Calculated properties

| crystal | space group | functional | result |
|---|---|---|---|
| Y3RuAu2 | P4/mmm | r2SCAN+rVV10 | unit-cell volume 129.3 Å³; number of atoms in the cell 6 |
| Zn3AlO4 | I-42m | PBEsol | unit-cell volume 187.8 Å³; number of atoms in the cell 16 |
| HfNb3GaC3 | P3m1 | PBEsol | unit-cell volume (8 atoms) 103.0 Å³ |
| K2SnSe3 | P-1 | PET-OMat-S (machine-learned potential) | unit-cell volume (Z = 2) 427.0 Å³ |
| Hf2Nb2TiC5 | I4mm | SCAN | unit-cell volume 228.4 Å³; number of formula units Z 2 |
| Hf2TiPt9 | P-3m1 | PBEsol | unit-cell volume 186.1 Å³; number of atoms in the cell 12; volume per atom 15.51 Å³ |
| NbTiGe2Si2 | F222 | MACE-MPA-0 (machine-learned potential) | unit-cell volume (24 atoms) 367.2 Å³; volume per atom 15.30 Å³ |
| CeCu2SiGe | I4mm | CHGNet 0.3.0 (machine-learned potential) | unit-cell volume 169.9 Å³; number of atoms in the cell 10; volume per atom 16.99 Å³ |